compound & symmetry & theory & remark & result \\
\hline
NpSe₂Cl₂ & C2/m, #12 & r2SCAN+rVV10 & - & elastic constant (C44) 6.5 GPa; elastic constant (C55) 7.9 GPa; elastic constant (C66) 16.3 GPa; elastic constant (C15) -0.3 GPa; elastic constant (C25) 1.6 GPa; elastic constant (C35) 0.9 GPa \\
CrFeRh₂ & I4/mmm, #139 & DFT (r2SCAN) & - & elastic constant (C11) 305 GPa; elastic constant (C12) 123 GPa; elastic constant (C13) 177 GPa; elastic constant (C33) 297 GPa; elastic constant (C44) 162 GPa; elastic constant (C66) 154 GPa \\
BaAuIn₂Ge & I4mm, #107 & DFT (r2SCAN) & - & elastic constant (C11) 79.1 GPa; elastic constant (C12) 41.7 GPa; elastic constant (C13) 44.1 GPa; elastic constant (C33) 90.5 GPa; elastic constant (C44) 32.8 GPa; elastic constant (C66) 30.0 GPa \\
ZrAs₂Te & Pm, #6 & r2SCAN+rVV10 & elastically unstable & elastic constant (C46) -1.3 GPa \\
C₂₅H₂₇N₃O₄ & P1, #1 & r2SCAN+rVV10 & - & elastic constant (C45) 0.6 GPa; elastic constant (C46) -0.8 GPa; elastic constant (C56) 1.3 GPa \\
Ir₅In₃ & Cmmm, #65 & DFT (r2SCAN) & - & elastic constant (C11) 289 GPa; elastic constant (C12) 194 GPa; elastic constant (C13) 200 GPa; elastic constant (C22) 316 GPa; elastic constant (C23) 168 GPa; elastic constant (C33) 323 GPa \\
NdRh₃Si₂ & Imma, #74 & DFT (r2SCAN) & - & elastic constant (C44) 116 GPa; elastic constant (C55) 87.2 GPa; elastic constant (C66) 78.1 GPa \\
K₂C₂O₄·H₂O & C2/c, #15 & DFT (r2SCAN) & - & elastic constant (C11) 34.8 GPa; elastic constant (C12) 25.2 GPa; elastic constant (C13) 19.5 GPa; elastic constant (C22) 39.9 GPa; elastic constant (C23) 19.1 GPa; elastic constant (C33) 47.5 GPa \\
ZnVO₃ & Cmcm, #63 & r2SCAN+U & - & elastic constant (C11) 224 GPa; elastic constant (C12) 101 GPa; elastic constant (C13) 57.6 GPa; elastic constant (C22) 222 GPa; elastic constant (C23) 102 GPa; elastic constant (C33) 238 GPa \\
C₄H₄CdN₄O₆ & P2₁/c, #14 & r2SCAN+rVV10 & - & elastic constant (C44) 3.4 GPa; elastic constant (C55) 14.7 GPa; elastic constant (C66) 3.7 GPa; elastic constant (C15) -4.2 GPa; elastic constant (C25) 0.9 GPa; elastic constant (C35) -10.3 GPa \\
Fe₃PdP₂ & Pmc2₁, #26 & DFT (r2SCAN) & - & elastic constant (C44) 88.9 GPa; elastic constant (C55) 96.6 GPa; elastic constant (C66) 91.3 GPa \\
Tb2CdGe2 & P4/mbm & DFT (r2SCAN) & - & elastic constant (C11) 121 GPa; elastic constant (C12) 56.8 GPa; elastic constant (C13) 60.6 GPa; elastic constant (C33) 137 GPa; elastic constant (C44) 76.8 GPa; elastic constant (C66) 60.9 GPa \\
SrScMgPt2 & I-4m2 & DFT (r2SCAN) & - & elastic constant (C11) 111 GPa; elastic constant (C12) 58.7 GPa; elastic constant (C13) 67.1 GPa; elastic constant (C33) 139 GPa; elastic constant (C44) 26.5 GPa; elastic constant (C66) 45.7 GPa \\
cobaltkieserite (CoSO₄·H₂O) & - & r2SCAN+U & - & elastic constant (C11) 147 GPa; elastic constant (C12) 68.2 GPa; elastic constant (C13) 39.4 GPa; elastic constant (C22) 86.0 GPa; elastic constant (C23) 31.2 GPa; elastic constant (C33) 82.7 GPa \\
IrF4 & Fdd2 & r2SCAN and HSE06 & - & elastic constant (C11) 88.7 GPa; elastic constant (C12) 63.2 GPa; elastic constant (C13) 25.5 GPa; elastic constant (C22) 96.4 GPa; elastic constant (C23) 30.0 GPa; elastic constant (C33) 34.9 GPa \\